First-principles data

Formula & Symmetry & Functional & Enthalpy of formation [eV/atom] \\
\hline
ScAl$_3$O$_6$ & #33 & r2SCAN meta-GGA & -3.41 \\